DFT results

DFT (r2SCAN) gives orthorhombic Ti5Si4 (titanium silicide) in Pnma a states at the Fermi level per eV per atom of its element (Ti 3d) of 0.81 and a states at the Fermi level per eV per atom of its element (Si 3p) of 0.083.

r2SCAN and r2SCAN+rVV10 predicts that tetragonal Ba4BiAsO in I4mm has a highest polar longitudinal frequency of 297 cm-1.

hybrid DFT (HSE06) gives rhombohedral CsAsPo2 in R-3m a computed least direct gap of 0.62 eV and a computed band gap with spin-orbit coupling of 0.00 eV.

DFT (r2SCAN) predicts that cubic Y-Pb compound YPb3 in Pm-3m has a unscreened plasma energy of free electrons of 6.99 eV, a lowest plasmon of 13.08 eV, a plasmonic quality −ε1/ε2 at 633 nm of 0.87, a sunlight absorbed by an opaque piece of 25 %, a daylight through a 10 nm film of 20 % and a mean interband ε2 from 800 to 2500 nm of 43.

r2SCAN+rVV10 gives Sn2Te5 in C2/m (at 300 K) a lattice thermal conductivity of 0.93 W/(m K), an isotopically pure lattice thermal conductivity of 0.94 W/(m K), a lattice thermal conductivity in 100 nm grains of 0.76 W/(m K), a lattice thermal diffusivity of 0.80 mm²/s, an isochoric heat capacity of 1.16 MJ/(m³ K) and a heat capacity weighted anharmonic linewidth percent of frequency of 4.1.

r2SCAN+rVV10 shifted to the HSE06 gap gives tetragonal Zr(IO3)4 in P4/n a refractive index at long wavelengths of 2.05, an electronic permittivity of 4.19, a refractive index at 589 nm of 2.10, a birefringence at long wavelengths of 0.122, a birefringence at 589 nm of 0.135 and a Abbe number of 27.

DFT (r2SCAN) gives rhombohedral PbMg2ZrO6 (lead magnesium zirconium oxide) in R-3 a net magnetic moment of 0.00 μB per atom.

HSE06+D3(BJ) gives trigonal Hf2TiO6 (hafnium titanium oxide) in P-3m1 a lowest optical phonon at the zone centre (negative if imaginary) of -218.5 cm⁻¹.

HSE12s+SOC gives monoclinic Y-Au-Ga compound YAuGa in C2/m a density of states within about 0.2 eV of the Fermi level of 0.323 states/eV per atom.

DFT (r2SCAN) gives monoclinic ordered In0.125Ga0.875N in Cm a highest polar longitudinal frequency of 725 cm-1.

DFT (r2SCAN) gives the (001) surface of CuAuSn in I4/mmm (ending in Sn over Au) a surface energy of 0.76 J/m².

r2SCAN+U predicts that a (010)-oriented surface of orthorhombic VO2 (vanadium dioxide) in Pca2_1 (O termination above V, O and O) has a computed gap at face of 0.32 eV.

DFT (r2SCAN) predicts that a (10-10)-oriented surface of hexagonal Ta3AlC2 (tantalum aluminum carbide) in P6_3/mmc (C (out of TaC) termination above Ta (out of TaC) and TaAl) has an outer atoms move out from slab middle (C) of -0.17 Å.

r2SCAN with HSE06 band edges gives F on O's site in Sr5Ga6O14 in P21/c (site 4e at 0.11 0.72 0.91, in the growth that favours it most) a formation energy with Fermi level at valence band top (charge +1) of -1.98 eV and a formation energy with Fermi level at valence band top (charge -1) of 6.30 eV.

DFT (r2SCAN) predicts that monoclinic Ni4AuN (nickel gold nitride) in C2/c has an interband ε2 (3 eV) of 12 and an interband ε2 (5 eV) of 5.3.

r2SCAN+rVV10 gives Cu(ClO4)2·8H2O in P21/c a magnetisation of 0.035 T.

DFT (PBEsol) predicts that monoclinic Mg2GaAlIn2O8 in Cm has a volume of 11.3 Å³ per atom.

hybrid DFT (HSE06) predicts that tetragonal Al4NP2As in P-4m2 has a lowest optical phonon at the zone centre (negative if imaginary) of 93.52 cm⁻¹.

DFT (PBEsol) predicts that rhombohedral MgGeSe3 in R-3 has a volume of 22.2 Å³ per atom.

DFT (r2SCAN) predicts that monoclinic Zr3O3N2 in Cm (at 600 K) has a frequency below which heat is carried (50%) of 69 cm-1 and a frequency below which heat is carried (90%) of 217 cm-1.

r2SCAN+rVV10 gives W(110)/ZrN(001) a work of separation of 3.39 J/m², a work of adhesion (at most twice the metal's surface energy) of 3.39 J/m², a contact angle of 98 degrees and a spacing of 2.36 Å.

DFT (r2SCAN) gives Mg11Zn4TiS16 in I4/mmm a density of 3.27 g/cm³, an energy above competing phases of 103 meV/atom, a cohesive energy of 3.79 eV/atom and a states at Fermi level of 0.14 per eV per atom.

DFT (PBEsol) predicts that monoclinic Sc6SnGeS4 in C2/m (+2% uniaxial strain along [010]) has a density of states within about 0.4 eV of the Fermi level of 0.556 states/eV per atom, an energy relative to the unstrained cell of 1.527 meV/atom and a uniaxial stress, positive in tension of 1.498 GPa.

DFT (r2SCAN) predicts that rhombohedral Co-Ni-Cu compound Co2NiCu in R3m (remark: metallic, and in good metals electrons carry most of the heat) has a bulk over shear modulus of 2.25, a longitudinal sound speed of 5.93 km/s, a transverse sound speed of 3.13 km/s, a mean sound speed of 3.50 km/s, a Debye temperature of 471 K and a minimum lattice thermal conductivity of 1.4 W/(m K).

DFT (r2SCAN) predicts that orthorhombic Cu2Mg2O3 (copper magnesium oxide) in P222 (no spin) has a formation energy of -1.86 eV per atom.

r2SCAN with HSE06 band edges gives a P vacancy defect (Vac_{P}) in monoclinic Be2Sn2As3P in C2 a transition level above valence band (+1/0) of 0.44 eV, a transition level below conduction band (+1/0) of 0.92 eV, a transition level above valence band (0/-1) of 0.82 eV and a transition level below conduction band (0/-1) of 0.55 eV.

HSE06+BSE predicts that monoclinic BaHBrCl in Pm (-1% biaxial strain in the (001) plane) has a binding energy of the lowest direct exciton of 0.776 eV and a refractive index at 589 nm with excitons of 1.946.

DFT (r2SCAN) gives Bi in Pnma (remark: doubtful) a density of states within about 0.4 eV of the Fermi level of 0.452 states/eV per atom.

DFT (r2SCAN) predicts that orthorhombic Rb2LaNb2O7 (rubidium lanthanum niobium oxide) in Cmcm has a mean Bader charge (Rb) of 0.85 e, a mean Bader charge (La) of 2.16 e, a mean Bader charge (Nb) of 2.65 e and a mean Bader charge (O) of -1.31 e.

hybrid DFT (HSE06) gives a complex of an In vacancy defect and a W substitutional on In (Vac_{In}–W_{In}) in bixbyite indium oxide in Ia-3 a binding energy (positive if they attract) (W_In(+3) + v_In(-3) → W_In–v_In(0)) of 3.89 eV.

hybrid DFT (HSE06) predicts that a C substitutional on Sb (C_{Sb}) in rhombohedral SrLaSbTe in R3m (remark: further charges may be stable) has a transition level above valence band (0/-1) of 0.15 eV and a transition level below conduction band (0/-1) of 0.76 eV.

r2SCAN+rVV10 predicts that tetragonal LiLaYTiO5Cl in P4/nmm has a formation energy of -3.40 eV per atom.